formula	space group	case	method	remark	result
AgGaCr4Se8	F-43m	-	r²SCAN	may be too low, without LO-TO splitting	highest phonon frequency 297 cm-1
V6MoFe	Pm-3	neutral vanadium-on-Mo antisite, 32-atom simulation cell	r²SCAN	-	density of states within about 0.4 eV of the Fermi level 1.047 states/eV per atom
FeNiAl2	P4/mmm	-	r²SCAN	-	bulk modulus 140 GPa
ZnIn4Sb4Se	Cm	-	PET-OMat-S+D3(BJ) (machine-learned potential)	doubtful	volume 32.8 Å³/atom
Fe7Ga	Im-3m	-	r²SCAN	-	largest atomic moment 2.75 μB; magnetisation 2.20 T; size of the spin polarisation at Fermi level 29 %; lead of parallel spins over the best other order 162 meV per magnetic atom
CaRuBi2O8	P2/m	neutral Bi-site vacancy, 24-atom simulation cell	HSE12+SOC	-	density of states within about 0.4 eV of the Fermi level 0.152 states/eV per atom
wolframite-type scandium tantalate	-	Ta-on-Sc antisite	DD-RSH-CAM	-	transition level above valence band (-1/-2) 6.54 eV; transition level below conduction band (-1/-2) 0.54 eV
ZnCrN2	Pna21	Zn migration by the vacancy mechanism, path: the easiest that leads in all three directions	r2SCAN on a learned potential's paths	-	migration barrier in all three directions 1.07 eV
Mg3Se2S	Immm	at 300 K	r²SCAN	-	lattice thermal conductivity (a) 6.0 W/(m K); lattice thermal conductivity (b) 5.9 W/(m K); lattice thermal conductivity (c) 5.4 W/(m K)
C13H10N4Se5	C2	-	DFT-LDA	-	hole mass (harmonic mean over directions) 1.182 m_e
polar orthorhombic hafnium oxide	Pca2_1	complex formed by an O-site vacancy and a Si-on-Hf substitution	HSE	shallow levels aren't counted	highest stable charge 2 e; lowest stable charge -4 e
MnCrTiO6	P42nm	-	r2SCAN+U	-	Curie temperature 106 K; mean field temperature 171 K; Curie Weiss temperature 146 K; magnon bandwidth 71 meV; spin wave stiffness 57 meV Å²; exchange stiffness 1.3 pJ/m
tetragonal RuIn3(101) on a cubic cadmium sulfide (110) substrate	-	-	r2SCAN+rVV10	-	work of separation 1.32 J/m²; shortest distance across 2.51 Å; interface dipole -0.29 eV
Al2S3	Pna21	-	r²SCAN	-	net magnetic moment 0.00 μB/atom
magnesium gallium selenide	I-4	holes	r2SCAN + spin-orbit coupling	-	Seebeck coefficient at 900 K (doping 1e+18 per cm³) 743 μV/K; Seebeck coefficient at 900 K (doping 1e+19 per cm³) 545 μV/K; Seebeck coefficient at 900 K (doping 1e+20 per cm³) 348 μV/K; Seebeck coefficient at 900 K (doping 1e+21 per cm³) 167 μV/K
AgGaSeS	I212121	-	GW (G₀W₀@r2SCAN)	-	quasiparticle weight at valence top 0.76; quasiparticle weight at conduction bottom 0.80
CdZnSe2	P-4m2	-	r²SCAN	-	formation energy -0.79 eV/atom
Mg3FeAl8Si10O36	C2	-	r2SCAN+U	-	elastic constant (C44) 43.5 GPa; elastic constant (C55) 51.2 GPa; elastic constant (C66) 60.6 GPa; elastic constant (C15) -0.6 GPa; elastic constant (C25) -0.2 GPa; elastic constant (C35) -0.5 GPa
Ca2CrVO7	Cm	-	r2SCAN+U and HSE06	-	elastic constant (C46) 16.4 GPa
Nb2PdS6	C2/m	-	HSE06 + spin-orbit coupling	-	undoped Seebeck coefficient (300 K) -23 μV/K; undoped Seebeck coefficient (600 K) -3 μV/K; undoped Seebeck coefficient (900 K) 1 μV/K
Rb3Na2NpO6	C2/m	-	r2SCAN shifted to the HSE06 gap + spin-orbit coupling	-	refractive index at long wavelengths 1.83; electronic permittivity 3.36; refractive index at 589 nm 1.88; birefringence at long wavelengths 0.010; birefringence at 589 nm 0.010; Abbe number 20
Ba2CrWO6	I4/mmm	-	r2SCAN+U	-	vibrational free energy (50 K) 56 meV/atom; vibrational free energy (100 K) 54 meV/atom; vibrational free energy (200 K) 41 meV/atom; vibrational free energy (298 K) 20 meV/atom; vibrational free energy (600 K) -83 meV/atom; vibrational free energy (1000 K) -275 meV/atom
delafossite LaCuO2	R-3m	Ge substituting for Cu, 1 in 8	r2SCAN+D3(BJ)-ATM	-	substitution energy 0.51 eV
tetragonal krypton difluoride (101) on a rhombohedral KNdS2(10-14) substrate	-	-	r2SCAN+rVV10	-	work of separation 3.20 J/m²; shortest distance across 2.14 Å; interface dipole 2.63 eV